crystal, symmetry, theory, result
trigonal BaLaAu2Zn2, "P-3m1, trigonal", r²SCAN, average QTAIM atomic volume of Ba 28.8 Å^3; average QTAIM atomic volume of La 22.1 Å^3; average QTAIM atomic volume of Au 31.4 Å^3; average QTAIM atomic volume of Zn 20.2 Å^3
trigonal Zr3Ti3W4Se6S14, "P3, trigonal", r2SCAN+rVV10, average volume per atom 21.4 Å³ per atom